DFT results

| Crystal | Theory | Lowest second-layer exchange energy [eV] | Activation energy for O + H [eV] | Ea(OH + H) [eV] | log₁₀(t_clean/s) |
|---|---|---|---|---|---|
| Pt/Ru(0001) at −1% strain, 160 °C, 10000 Pa | VASP (RPBE) | 0.53 | 0.96 | 0.57 | -0.98 |